DFT results

1. KNaO6At2 (R3): LAK (remark: doubtful: it includes the strain energy of another functional's geometry) formation energy -1.18 eV/atom
2. CaH₂O₁₂P₄ (P2₁/c): r2SCAN formation energy -2.29 eV/atom
3. NiTaZn (Pmma): r2SCAN formation energy -0.17 eV/atom
4. litharge (OPb): HSE06+D3 formation energy -1.05 eV/atom; vs experimental value: formation enthalpy = -217.3 kJ/mol (litharge, 298 K)
5. Tl2PbMgO6 (R3): r2SCAN formation energy -1.26 eV/atom
6. Co₂F₉FrRa₂ (R3m): r²SCAN+U formation energy -3.20 eV/atom
7. Al₃C₄Zr₂ (P6₃/mmc): r2SCAN formation energy -0.61 eV/atom
8. S₂SeZn₃ (Immm): PBEsol formation energy -0.50 eV/atom
9. Y3AlO6 (R3): AM05 (remark: doubtful: it includes the strain energy of another functional's geometry) formation energy -3.37 eV/atom
10. CuSiW (P4/nmm): r2SCAN formation energy -0.10 eV/atom
11. As₂Ba₂Ti (Ibam): r²SCAN+rVV10 formation energy -1.17 eV/atom
12. ordered Sn₀.₈Ge₀.₂Te (I4): PBEsol formation energy -0.24 eV/atom